DFT results

[PET-OMat-S+D3(BJ) (machine-learned potential)] AlGeTe (R-3m, No. 166): unit cell volume (hexagonal axes, 18 atoms) = 500.6 Å³
[MACE-MPA-0 (machine-learned potential)] Co2Ni2Cu3 (Imm2, No. 44): cell volume = 159.1 Å³, number of formula units Z = 2, volume per atom = 11.36 Å³
[r²SCANh] ZnHfN2 (P3m1, No. 156): conventional cell volume = 48.08 Å³, number of atoms in the cell = 4
[DFT-r2SCAN] Ca2Al3Sn (R-3m, No. 166): unit cell volume (hexagonal axes, 18 atoms) = 406.1 Å³
[PBE0] green phase Gd211: unit-cell volume = 509.0 Å³, number of formula units Z = 4, volume per atom = 14.14 Å³
[HSEsol] wurtzite beryllium sulfide (P63mc, No. 186): volume of the unit cell = 56.41 Å³, number of formula units Z = 2, volume per atom = 14.10 Å³
[PET-OMat-S (machine-learned potential)] Pt4Bi5P3 (R3, No. 146): unit cell volume (hexagonal axes, 36 atoms) = 799.9 Å³
[DFT-PBEsol] CsRb2Ir3Te6 (Cm, No. 8): cell volume (24 atoms) = 700.0 Å³
[DFT-r2SCAN] Nb3Fe8Ga (P3m1): unit cell volume = 160.6 Å³, number of atoms in the cell = 12, volume per atom = 13.38 Å³
[DFT-r2SCAN] Mg9In2N8 (C2, No. 5): unit cell volume (Z = 4) = 1021 Å³, volume per atom = 13.43 Å³
[DFT-r2SCAN] Cd3Hg2SeTe4 (R3m, No. 160): unit cell volume (hexagonal axes) = 1023 Å³, number of atoms in the cell = 30, volume per atom = 34.08 Å³
[DFT-HSE06] CaMg3O12 (C2): cell volume V (32 atoms) = 323.5 Å³
[SevenNet-0 (machine-learned potential)] SnSiGe2 (Pm, No. 6): cell volume V = 306.1 Å³, number of formula units Z = 3
[WC] PZT 50/50 (Pb2ZrTiO6) (P4/mmm, No. 123): unit cell volume (10 atoms) = 131.5 Å³, volume per atom = 13.15 Å³
[DFT-r2SCAN] LaBiO2Te (I4mm, No. 107): volume of the conventional unit cell = 213.3 Å³, number of atoms in the cell = 10
[r²SCAN+U] SrLaCoO4 (Cmcm, No. 63): conventional cell volume (Z = 4) = 355.6 Å³
[r²SCANh] Gd(NO3)(OH)2 (P21): cell volume V = 180.4 Å³, number of formula units Z = 2
[DFT (LDA)] calcium selenide (CaSe) (P63/mmc, No. 194): conventional cell volume (4 atoms) = 99.12 Å³
[MS-PBEl] BaSrAuAg (F-43m, No. 216): cell volume V = 503.2 Å³, number of formula units Z = 4, volume per atom = 31.45 Å³
[DFT-PBEsol] SnAu (P63/mmc, No. 194): volume of the conventional unit cell = 107.7 Å³, number of atoms in the cell = 4
[rigid-ion Morse (force field)] SnO2 (Pnma): unit cell volume = 153.4 Å³, number of formula units Z = 4
[DFT-PBE] TbMgZn (P-62m, No. 189): unit-cell volume = 207.1 Å³, number of formula units Z = 3
[DFT-r2SCAN] Cd2HgS2Te (Cm, No. 8): unit cell volume = 342.4 Å³, number of formula units Z = 2, volume per atom = 28.54 Å³
[DFT-r2SCAN] SrAg2PbGe (Imm2, No. 44): unit cell volume = 244.1 Å³, number of atoms in the cell = 10, volume per atom = 24.41 Å³
[DFT-r2SCAN] LiLuOF2 (P21/c): volume of the conventional unit cell = 232.0 Å³, number of formula units Z = 4
[PET-OMat-S (machine-learned potential)] Sn4SiCGe4 (Imm2, No. 44): unit cell volume = 497.9 Å³, number of atoms in the cell = 20, volume per atom = 24.90 Å³
[DFT-PBEsol] TiNbMoZn (P4mm, No. 99): unit cell volume (Z = 1) = 62.42 Å³
[EAM (force field)] tungsten (W) (Im-3m, No. 229): conventional cell volume (2 atoms) = 31.70 Å³, volume per atom = 15.85 Å³
[r²SCAN+rVV10] NaBeInBr4 (P21/m, No. 11): unit-cell volume (Z = 2) = 389.2 Å³, volume per atom = 27.80 Å³
[DFT-r2SCAN] Rb2CdGeTe4 (I-42m, No. 121): volume of the unit cell (16 atoms) = 580.5 Å³
[PET-OMat-S (machine-learned potential)] BiTaO4 (Pbcn): unit cell volume = 351.0 Å³, number of formula units Z = 4, volume per atom = 14.62 Å³
[DFT-r2SCAN] SbO(AsO4) (P212121, No. 19): unit cell volume = 398.7 Å³, number of atoms in the cell = 28